DFT results

Compound	Symmetry	Functional	V/N [A^3/atom]
Li2HgBr4	I-42m	DFT (PBEsol)	28